Computed values

At the r2SCAN with HSE06 band edges level, Si on B's site in MgSn(BO3)2 (space group R-3) shows a zero phonon line (hole capture at charge 0) of 4.46 eV, a relaxation energy (hole capture at charge 0) of 1.74 eV, an emission peak if radiative (hole capture at charge 0) of 2.73 eV and an emission width at 300 K (hole capture at charge 0) of 0.86 eV.
At the r2SCAN with HSE06 band edges level, B vacancy in wurtzite BP (space group P63mc) (remark: further charges may be stable) shows a zero phonon line (electron capture at charge 0) of 0.89 eV, a relaxation energy (electron capture at charge 0) of 0.15 eV, a mean phonon energy (electron capture at charge 0) of 52 meV, a lower bound on the Huang Rhys factor (electron capture at charge 0) of 2.8, a classical barrier to nonradiative capture (electron capture at charge 0) of 0.93 eV and an emission peak if radiative (electron capture at charge 0) of 0.74 eV.
At the r2SCAN with HSE06 band edges level, an interstitial hydrogen atom in AgNiSbS₃ (space group P2₁2₁2₁) (remark: further charges may be stable) shows a zero phonon line (hole capture at charge -1) of 1.11 eV, a relaxation energy (hole capture at charge -1) of 0.18 eV, a mean phonon energy (hole capture at charge -1) of 78 meV, a classical barrier to nonradiative capture (hole capture at charge -1) of 1.23 eV, an emission peak if radiative (hole capture at charge -1) of 0.93 eV and an emission width at 300 K (hole capture at charge -1) of 0.29 eV.
According to r2SCAN with HSE06 band edges, Bi on Ba's site in Ba2BiSbO6 (space group R-3) (remark: further charges may be stable) has a zero phonon line (hole capture at charge 0) of 1.96 eV, a relaxation energy (hole capture at charge 0) of 1.44 eV, a mean phonon energy (hole capture at charge 0) of 32 meV, a lower bound on the Huang Rhys factor (hole capture at charge 0) of 45.8 and a classical barrier to nonradiative capture (hole capture at charge 0) of 0.05 eV.
According to r2SCAN+rVV10 with HSE06 band edges, cadmium-site iron in zinc-blende cadmium telluride (space group F4̄3m) has a zero phonon line (electron capture at charge +1) of 1.16 eV, a relaxation energy (electron capture at charge +1) of 0.15 eV, a mean phonon energy (electron capture at charge +1) of 16 meV, a lower bound on the Huang Rhys factor (electron capture at charge +1) of 9.5, a classical barrier to nonradiative capture (electron capture at charge +1) of 1.65 eV and an emission peak if radiative (electron capture at charge +1) of 1.01 eV.
At the HSE06 level, Al on Sn's site in TiSn3O8 (space group Immm) (site 2b at 0 0.5 0.5) shows a zero phonon line (electron capture at charge 0) of 3.16 eV, a relaxation energy (electron capture at charge 0) of 1.45 eV, a mean phonon energy (electron capture at charge 0) of 53 meV, a lower bound on the Huang Rhys factor (electron capture at charge 0) of 27.1, a classical barrier to nonradiative capture (electron capture at charge 0) of 0.51 eV and an emission peak if radiative (electron capture at charge 0) of 1.72 eV.
According to r2SCAN with HSE06 band edges, a gold self-interstitial in Ba₄AgAuO₆ (space group Cmcm) (remark: further charges may be stable) has a zero phonon line (hole capture at charge 0) of 2.08 eV, a relaxation energy (hole capture at charge 0) of 1.04 eV, a mean phonon energy (hole capture at charge 0) of 42 meV, a lower bound on the Huang Rhys factor (hole capture at charge 0) of 25.1, a classical barrier to nonradiative capture (hole capture at charge 0) of 0.26 eV and an emission peak if radiative (hole capture at charge 0) of 1.04 eV.
According to r2SCAN with HSE06 band edges, S vacancy in Ca3SeS2 (space group P-3m1) (remark: further charges may be stable) has a zero phonon line (electron capture at charge +2) of 1.76 eV, a relaxation energy (electron capture at charge +2) of 0.54 eV, a mean phonon energy (electron capture at charge +2) of 27 meV, a lower bound on the Huang Rhys factor (electron capture at charge +2) of 20.1, a classical barrier to nonradiative capture (electron capture at charge +2) of 0.68 eV and an emission peak if radiative (electron capture at charge +2) of 1.22 eV.